triclinic Sb<sub>2</sub>Se [P1] was studied in r2SCAN+rVV10, where its energy above hull equals 98 meV/atom, its cohesive energy equals 2.83 eV/atom, its density equals 5.65 g/cm³ and its formation energy with spin-orbit coupling equals -0.059 eV/atom. The F<sub>O</sub> defect in monoclinic Bi<sub>2</sub>Ba<sub>2</sub>O<sub>5</sub> [P2<sub>1</sub>/c] (site 4e at 0.31 0.73 0.96) was studied in HSE06, where its emission width at 300 K (hole capture at charge 0) equals 0.57 eV.